Simulation summary

| Crystal | Space group | Method | Principal component of the electric field gradient at the thallium site [×10²¹ V/m²] | Tl-site field-gradient asymmetry parameter | Principal component of the electric field gradient at the silver site [×10²¹ V/m²] | Ag-site field-gradient asymmetry parameter |
|---|---|---|---|---|---|---|
| Sr₂AgTlI₆ | R3 | r²SCAN+rVV10 | 1.31 | 0.00 | 0.10 | 0.00 |